Crystal, Symmetry, Case, Theory, Result
SrPd2As2(001) surface, I4/mmm, half a layer of Sr termination above As, r²SCAN, outer atoms move out from slab middle (Sr) -0.30 Å
half-Heusler ScNiSb(100) surface, -, half a layer of Ni termination above ScSb, r²SCAN, outer atoms move out from slab middle (Ni) -0.36 Å
Pt2GaSn(011) surface, P2_1/m, Sn termination above Pt, r²SCAN, outer atoms move out from slab middle (Sn) 0.02 Å
post-perovskite CaRhO3(100) surface, -, CaRhO3 termination above CaRhO3, r²SCAN, outer atoms move out from slab middle (Ca) 0.02 Å; outer atoms move out from slab middle (Rh) -0.09 Å
orthorhombic barium orthosilicate(100) surface, -, "Ba termination above 3 O, Si and BaO", r²SCAN, outer atoms move out from slab middle (Ba) 0.08 Å
tungsten sulfoselenide (WSeS), P-3m1, "(0001) face, Se termination above W, Se and S", r²SCAN+rVV10, outer atoms move out from slab middle (Se) 0.01 Å
HgCdS2(010) surface, Pna2_1, HgCdS2 termination above HgCdS2, r²SCAN+rVV10, outer atoms move out from slab middle (S) 0.12 Å; outer atoms move out from slab middle (Cd) -0.59 Å; outer atoms move out from slab middle (Hg) -0.24 Å
HgCd4O5(310) surface, I4/m, HgCd4O5 termination above HgCd4O5, r²SCAN, outer atoms move out from slab middle (Cd) 0.00 Å; outer atoms move out from slab middle (Hg) 0.18 Å